First-principles data

Compound  Space group  Functional  Result
KCuHgC₃N₃  C2/m  r2SCAN+rVV10  density 3.93 g/cm³; cohesive energy 4.65 eV/atom
K2VAsO5  Pma2  r2SCAN  density 3.05 g/cm³; energy above competing phases 35 meV/atom; cohesive energy 4.72 eV/atom
BaAg₂O₄  I4₁/a  PBE  density 6.34 g/cm³; energy above competing phases -85 meV/atom; cohesive energy 3.72 eV/atom
L12-ordered AgAu₃  -  PBEsol  density 17.18 g/cm³; mean distance to the nearest neighbour 2.880 Å; lattice constant a 4.073 Å; mean distance from the Ag site to its 12 nearest neighbours 2.880 Å
Al3AsSeS2  Pm  r2SCAN  density 3.11 g/cm³; energy above competing phases 36 meV/atom; cohesive energy 4.13 eV/atom
Zn₁₇Ta₆  P3̄m1  r2SCAN  density 10.29 g/cm³; energy above competing phases 74 meV/atom; cohesive energy 3.21 eV/atom; states at Fermi level 0.29 per eV per atom
In₃CsO₅  Pnma  r2SCAN  density 6.56 g/cm³; cohesive energy 4.25 eV/atom
Nb₂LiKO₆  R3  r2SCAN  density 4.34 g/cm³; cohesive energy 5.96 eV/atom
ZnRh₂Ca₂  C2/c  r2SCAN  density 5.74 g/cm³; energy above competing phases 26 meV/atom; cohesive energy 3.77 eV/atom; states at Fermi level 0.49 per eV per atom
KMo2Cl5F2  C2  r2SCAN  density 3.31 g/cm³; energy above competing phases 44 meV/atom; cohesive energy 3.80 eV/atom
AuRbSe  Cmcm  r2SCAN+rVV10  density 6.40 g/cm³; cohesive energy 3.26 eV/atom
MnVLaB₆  Imm2  r2SCAN  density 5.79 g/cm³; cohesive energy 6.05 eV/atom; states at Fermi level 0.239 per eV per atom